CoHPO₃·H₂O [Pmn2₁] by r2SCAN+U+rVV10 → unit-cell volume (Z = 2) 193.9 Å³
CsVAs₂S₇ [C2] by r2SCAN → unit-cell volume 609.5 Å³, number of atoms in the cell 22
lithium chromium titanium oxide [Imma] by r2SCAN → unit-cell volume 285.6 Å³, number of formula units Z 4, volume per atom 10.20 Å³
KNaCdSnS₄ [I4̄] by PBEsol → unit-cell volume 420.1 Å³, number of formula units Z 2